[r²SCAN, quasi-harmonic to first order] PbFCl-type SrBrF: r2SCAN-calculated average linear thermal expansivity at room temperature = 23.7 ppm/°C, mode-averaged Grüneisen parameter at room temperature calculated with the r²SCAN functional = 1.50